Calculated properties

## Pt3Pd2Cu in P-3m1
HSE results
unit-cell volume: 87.51 Å³
number of atoms in the cell: 6
volume per atom: 14.59 Å³

## CaLaN in P4/nmm
r2SCAN+rVV10 results
unit-cell volume: 147.8 Å³
number of atoms in the cell: 6
volume per atom: 24.63 Å³

## Th4CuAg3As4O4 in I-42m
GGA-PBEsol results
unit-cell volume: 552.6 Å³
number of formula units Z: 2

## calcite-type scandium orthoborate
GGA-PBEsol results
unit-cell volume (hexagonal axes, Z = 6): 299.2 Å³

## Be2Cd2SeTe3 in Amm2
GGA-PBEsol results
unit-cell volume: 418.9 Å³
number of formula units Z: 2

## In4N2PSb in P3m1
HSE results
unit-cell volume (Z = 1): 175.2 Å³

## Hf2Zr3Ga in P-6m2
GGA-PBEsol results
unit-cell volume: 127.3 Å³
number of atoms in the cell: 6
volume per atom: 21.22 Å³

## Li2SnGeS4 in I-42m
r²SCAN results
unit-cell volume: 326.0 Å³
number of formula units Z: 2
volume per atom: 20.38 Å³

## CaIrAs in P213
r²SCAN results
unit-cell volume: 259.7 Å³
number of formula units Z: 4

## Bi2CuCoO6 in P-1
r2SCAN+U+rVV10 results
unit-cell volume (Z = 2): 248.2 Å³
volume per atom: 12.41 Å³

## Pd8Ga6SnGe in R3
PET-OMAD-S (machine-learned potential) results
unit-cell volume (hexagonal axes): 722.0 Å³
number of atoms in the cell: 48

## MgSc2Ga in P4/mmm
r²SCAN results
unit-cell volume: 81.53 Å³
number of formula units Z: 1

## PbGe2SiO8 in Pmmm
GGA-PBE results
unit-cell volume: 127.6 Å³
number of formula units Z: 1
volume per atom: 10.63 Å³

## SrMgAu2Sn in I-4m2
SevenNet-0 (machine-learned potential) results
unit-cell volume: 248.9 Å³
number of formula units Z: 2

## monoclinic fergusonite-type holmium orthoniobate
r²SCAN results
unit-cell volume: 290.9 Å³
number of formula units Z: 4
volume per atom: 12.12 Å³

## Cu2Hg2SnSe5 in C2
r2SCAN+rVV10 results
unit-cell volume (Z = 4): 1008 Å³
volume per atom: 25.20 Å³

## YSbO4 in I41/a
GGA-PBEsol results
unit-cell volume (24 atoms): 297.5 Å³

## TiNbMnRu in F-43m
PET-OMat-S (machine-learned potential) results
unit-cell volume (16 atoms): 234.7 Å³

## HfAgGa2 in P4/mmm
HSE results
unit-cell volume: 69.59 Å³
number of atoms in the cell: 4

## LiGaAsI in R3m
MACE-MPA-0 (machine-learned potential) results
unit-cell volume (hexagonal axes): 331.5 Å³
number of atoms in the cell: 12

## B3 beryllium selenide
GFN1-xTB (tight binding) results
unit-cell volume: 136.1 Å³
number of atoms in the cell: 8
volume per atom: 17.01 Å³

## Mg5Co2Ti7N14 in C2/m
r²SCAN results
unit-cell volume (56 atoms): 539.8 Å³

## Sr3Ir2O7 in P2/c
r²SCAN results
unit-cell volume (Z = 2): 317.8 Å³

## VWNiPt3 in Pmmn
r²SCAN results
unit-cell volume: 170.0 Å³
number of atoms in the cell: 12
volume per atom: 14.17 Å³